Simulation summary

The (11-20) surface of CSi3 (R3m) (10.2 Å film) was studied in PBEsol, where its calculated bandgap equals 0.00 eV.

alpha-GaPO$_4$ (P3$_1$21) was studied in r2SCAN, where its magnetic moment per atom equals 0.00 Bohr magnetons per atom.

Within HSE06, rock-salt AgBr (Fm-3m) (at 8 GPa) is found to have a calculated smallest direct gap of 4.306 eV. In experiments on AgBr (phase not stated) at ambient pressure, the smallest direct gap is 4.44 eV (4.2 K, exciton peak plus binding energy, optical absorption).

Within r2SCAN, Hg$_3$Y (P6$_3$/mmc) is found to have a density of 12.27 g/cm^3, a signed distance to the hull of all other phases (positive above) of -42 meV/atom, a cohesive energy (E$_{coh}$) of 1.80 eV atom⁻¹ and an electronic DOS g(E$_F$) of 0.47 per eV per atom.

Within rev-vdW-DF2, Tl2PtAs2S6 (P-3) is found to have an E$_f$ of -0.31 eV atom⁻¹.

Within r2SCAN, MgCa$_2$P$_2$ (Cmc2$_1$) is found to have an E$_f$ of -1.25 eV atom⁻¹.

Within PBE, Cd3ZnTe4 (P-43m) is found to have a calculated bandgap of 0.65 eV.

1000 °C-grown Si with 10^19.4/cm³ Ga doping was studied in VASP (PBEsol), where its log10 hole carrier concentration (cm-3) equals 19.40.